First-principles data

Pt/AlGaSb2(110) stack by r2SCAN with HSE06 band edges (remark: this method failed a lab check: a barrier's change between two contacts on one III–V crystal; this method failed a lab check: a barrier's change between two nitrides or other such compounds on Si or Ge) -> n-SBH 0.538 eV, p-SBH 0.310 eV
Hg2SeS (P3_121) by DFT (r2SCAN) -> bulk modulus K 16 GPa
BaSrYWO6 (P2) by r2SCAN+U shifted to the HSE06 gap -> theoretical E_onset − Eg 0.63 eV, optical absorption edge at 10 μm⁻¹ (direct transitions only) 1.69 eV, direct contribution to the absorption coefficient at 589 nm 0.66 per μm, limiting efficiency of a 0.5-micrometre-thick solar cell based on the direct absorption spectrum 9.8 %
Sc2HfZn5 (I4/mmm) by DFT (r2SCAN) -> average volume of scandium atoms by Bader partitioning 12.1 Å^3, average volume of hafnium atoms by Bader partitioning 15.8 Å^3, average volume of zinc atoms by Bader partitioning 19.1 Å^3